First-principles data

When potassium silver manganese chloride (KAg2MnCl6) (space group P1) is calculated with r²SCAN+U+rVV10, the formation energy relative to the convex hull is 45 meV atom⁻¹, the density of states at the Fermi level is 0.19 per eV per atom, the bare electronic specific heat coefficient γ is 4.5 mJ/(mol K²) and the volumetric mass density is 3.56 g cm⁻³.
We ran r2SCAN meta-GGA on Ti2Pd3Cu2 intermetallic (space group C2/m) and found that its formation energy relative to the convex hull is 50 meV atom⁻¹, its E_coh is 4.66 eV per atom, its density of states at the Fermi level is 0.53 per eV per atom, its bare electronic specific heat coefficient γ is 8.75 mJ/(mol K²) and its volumetric mass density is 9.11 g cm⁻³.
We ran r2SCAN meta-GGA on B5N3As2 (space group Imm2) and found that its lowest optical-branch frequency at the BZ center (negative for an imaginary mode) is 185.4 1/cm, its mean linear thermal expansivity at room temperature is 5.859 ppm/K, its Grüneisen γ(300 K) is 1.433, its C_P(T = 300 K) is 135.7 J/(mol K) and its 298.15 K entropy is 93.62 J/(mol K).
When Na2AgSn (space group F-43m) is calculated with DFT (PBEsol), the lowest optical-branch frequency at the BZ center (negative for an imaginary mode) is 80.30 1/cm, the mean linear thermal expansivity at room temperature is 34.58 ppm/K, the Grüneisen γ(300 K) is 2.030, the C_P(T = 300 K) is 103.80 J/(mol K) and the 298.15 K entropy is 173.44 J/(mol K).
We ran PBEsol+DMFT on Pt5Ni3 intermetallic (space group R-3m) and found that its electronic specific heat coefficient C_el/T is 83.44 mJ/(mol K²).
We ran PBEsol+DMFT on HfTaV intermetallic (space group P3m1) and found that its electronic specific heat coefficient C_el/T is 16.734 mJ/(mol K²).
When La2Ni3IrSn4 intermetallic (space group P-4m2) is calculated with r2SCAN meta-GGA, the formation energy relative to the convex hull is 19 meV atom⁻¹, the E_coh is 4.79 eV per atom, the density of states at the Fermi level is 0.53 per eV per atom, the bare electronic specific heat coefficient γ is 12.4 mJ/(mol K²), the volumetric mass density is 8.99 g cm⁻³ and the formation energy with SOC is -0.590 eV per atom.
When barium scandium sulfide (Ba3Sc2S6) (space group I4/mmm) is calculated with r²SCAN+rVV10, the isochoric heat capacity C_V at T = 50 K is 91 J/(mol K), the isochoric heat capacity C_V at T = 100 K is 170 J/(mol K), the isochoric heat capacity C_V at T = 200 K is 234 J/(mol K), the isochoric heat capacity C_V at T = 298 K is 254 J/(mol K), the isochoric heat capacity C_V at T = 600 K is 268 J/(mol K) and the isochoric heat capacity C_V at T = 1000 K is 273 J/(mol K).
We ran r2SCAN meta-GGA on La4Ni2Ru intermetallic (space group I-42d) and found that its formation energy relative to the convex hull is 43 meV atom⁻¹, its E_coh is 4.72 eV per atom, its density of states at the Fermi level is 0.30 per eV per atom, its bare electronic specific heat coefficient γ is 4.97 mJ/(mol K²) and its volumetric mass density is 7.29 g cm⁻³.
We ran r2SCAN meta-GGA on yttrium iron germanide (Y3Fe2Ge7) (space group Cmmm) and found that its formation energy relative to the convex hull is 60 meV atom⁻¹, its E_coh is 4.55 eV per atom, its density of states at the Fermi level is 0.49 per eV per atom, its bare electronic specific heat coefficient γ is 13.8 mJ/(mol K²) and its volumetric mass density is 6.62 g cm⁻³.
When NdS2 (neodymium disulfide) (space group P21/c) is calculated with r2SCAN meta-GGA, the isochoric heat capacity C_V at T = 50 K is 18.3 J/(mol K), the isochoric heat capacity C_V at T = 100 K is 42.3 J/(mol K), the isochoric heat capacity C_V at T = 200 K is 62.7 J/(mol K), the isochoric heat capacity C_V at T = 298 K is 68.7 J/(mol K), the isochoric heat capacity C_V at T = 600 K is 73.2 J/(mol K) and the isochoric heat capacity C_V at T = 1000 K is 74.4 J/(mol K).
When TiAu4 intermetallic (space group I4/m) is calculated with PBEsol+DMFT, the electronic specific heat coefficient C_el/T is 8.510 mJ/(mol K²).